Computed values

Mo2As2P in Cm, #8 by DFT-HSE06 -> cell volume V (Z = 4) 328.8 Å³, volume per atom 16.44 Å³
disodium peroxide in P-62m, #189 by DFT-r2SCAN -> volume of the conventional unit cell (Z = 3) 145.6 Å³, volume per atom 12.13 Å³
Pd2AuAgSn4 in P-3m1, #164 by DFT-r2SCAN -> conventional cell volume 171.4 Å³, number of formula units Z 1, volume per atom 21.42 Å³
La2Co4ZnGe3 in P-4m2 by DFT-HSE06 -> unit cell volume (10 atoms) 165.2 Å³
LiMg2Al3Te7 in C2 by DFT-r2SCAN -> cell volume (Z = 4) 1662 Å³, volume per atom 31.97 Å³
CaAg2Si2 in Fmmm, #69 by DFT-HSE06 -> unit cell volume 384.8 Å³, number of formula units Z 4
CuCoPtNi in Pmmm, #47 by DFT-PBEsol -> unit cell volume 47.74 Å³, number of atoms in the cell 4
ZrTi5AgIn in Pmm2, #25 by SevenNet-l3i5 (machine-learned potential) -> unit cell volume (Z = 1) 146.8 Å³
AuZn2Pb in P4/mmm, #123 by DFT-PBEsol -> unit cell volume 77.17 Å³, number of formula units Z 1
RbLiCdO2 in P3m1, #156 by DFT-r2SCAN -> volume of the unit cell 78.03 Å³, number of atoms in the cell 5, volume per atom 15.61 Å³
D023 ZrAl3 in I4/mmm by PET-MAD-S 1.6 (machine-learned potential) -> unit cell volume (Z = 4) 276.7 Å³
CrAl2 in I41/amd, #141 by DFT-r2SCAN -> cell volume 351.8 Å³, number of atoms in the cell 24
WSeTe in P3m1, #156 by PBE+D3(BJ) -> cell volume 266.9 Å³, number of atoms in the cell 12, volume per atom 22.24 Å³
Ge3C in P-4m2 by DFT-PBEsol -> unit-cell volume 67.79 Å³, number of formula units Z 1, volume per atom 16.95 Å³
BaPdZnSb2 in P4/nmm, #129 by DFT-PBEsol -> unit cell volume 243.8 Å³, number of formula units Z 2
ZrTi3O8 in P2/m, #10 by rigid-ion Morse (force field) -> unit cell volume 132.5 Å³, number of formula units Z 1
CaBe(BH4)4 in P-4, #81 by r2SCAN+rVV10 -> unit cell volume (22 atoms) 178.6 Å³
AgCuAl in I4mm by MACE-MPA-0 (machine-learned potential) -> conventional cell volume 88.35 Å³, number of atoms in the cell 6
Y3RuO6 in R-3 by DFT-r2SCAN -> conventional cell volume (hexagonal axes, Z = 6) 781.2 Å³
arsenic in Pmma, #51 by DFT-r2SCAN -> conventional cell volume 440.8 Å³, number of atoms in the cell 16
GaAlBP3 in P3m1, #156 by AM05 -> conventional cell volume 103.9 Å³, number of formula units Z 1
Na2HfI6 in R-3, #148 by rVV10 -> cell volume (hexagonal axes, 27 atoms) 1011 Å³
Mn3FeSnSb in Pmm2 by DFT-r2SCAN -> conventional cell volume (6 atoms) 107.0 Å³
MgAg2MnO4 in P2/m by DFT-PBEsol -> unit cell volume (8 atoms) 93.07 Å³, volume per atom 11.63 Å³
PtBe in P63/mmc, #194 by DFT-PBE -> cell volume (4 atoms) 48.56 Å³, volume per atom 12.14 Å³
MgBe2S3 in Cc, #9 by DFT-PBEsol -> volume of the conventional unit cell (Z = 4) 398.4 Å³, volume per atom 16.60 Å³
Zr3TaMoC5 in R3m by DFT-r2SCAN -> unit cell volume (hexagonal axes) 360.0 Å³, number of formula units Z 3
Bi4S4I3Cl in P3m1, #156 by HSE06+D3(BJ) -> unit cell volume (12 atoms) 362.2 Å³, volume per atom 30.18 Å³
Hf2ZrTi3N6 in C2/m by TM -> unit-cell volume 255.1 Å³, number of atoms in the cell 24
CuIn3Sb2Te2 in P-4m2, #115 by SOGGA -> cell volume V 253.7 Å³, number of formula units Z 1, volume per atom 31.71 Å³
BaNiO3 in Pnma by r2SCAN+U -> cell volume V (20 atoms) 265.0 Å³
GaOF in Pmmn by rev-vdW-DF2 -> unit cell volume 67.32 Å³, number of formula units Z 2